FeI3 (R-3) by TASK (remark: other calculations of this phase find no net moment) → net magnetic moment 5.0 μB per formula unit
Zr8Co2C (C2/m) by r²SCAN → total magnetic moment per formula unit 0.00 μB
Mg$_{2}$Ni$_{2}$Ta$_{2}$O$_{9}$ (P-3c1) by r2SCANh → total magnetic moment 0.00 μB/formula unit
K$_{2}$Pt$_{3}$Se$_{4}$ (Fmmm) by r²SCAN → total magnetic moment 0.00 μB per formula unit
Mn8Si (P21/m) by r²SCAN → total magnetic moment 1.21 μB per formula unit
Lu3Zr4O12 (R3) by r²SCAN (remark: the magnetic order is undecided) → magnetic moment 1.00 μB/formula unit
MgPdAs (F-43m) by r²SCAN → magnetic moment per formula unit 0.00 μB
ilmenite TiFeO$_{3}$ (R-3) by GGA-PBEsol → total spin moment 4.0 μB/formula unit
BaZnO$_{2}$ (P3$_{1}$21) by PBE0 → total magnetic moment 0.00 μB per formula unit
Rb$_{3}$TaF$_{7}$ (Cm) by r²SCAN → net moment per formula unit 1.00 μB
Ba$_{2}$UMnO$_{6}$ (Fm-3m) by SOGGA11 → magnetic moment per formula unit 5.0 μB
NbNi$_{4}$Rh (F-43m) by r²SCAN → magnetic moment per formula unit 1.8 μB